We ran the Boltzmann equation for a metal (r2SCAN, scaled by Ziman's formula, with PBEsol's spin-orbit correction) on zirconium tin oxide (Zr5Sn3O) in P63/mcm, #193 (spin-orbit: if heavy) and found that its Ziman resistivity ρ_e-ph at T = 77 K (r²SCAN plus SOC correction, if any) is 11.60 micro-ohm cm.
We ran the Boltzmann equation for a metal (r2SCAN, scaled by Ziman's formula, with PBEsol's spin-orbit correction) on WP (tungsten phosphide) in P-6m2, #187 (spin-orbit: if heavy) and found that its Ziman resistivity ρ_e-ph at T = 77 K (r²SCAN plus SOC correction, if any) is 1.39 micro-ohm cm.
When sodium scandium indium telluride (Na2ScIn3Te6) in P-3m1, #164 is calculated with the Boltzmann equation for a metal (r2SCAN, scaled by Ziman's formula, with PBEsol's spin-orbit correction), the Ziman resistivity ρ_e-ph at T = 77 K (r²SCAN plus SOC correction, if any) is 13.58 micro-ohm cm.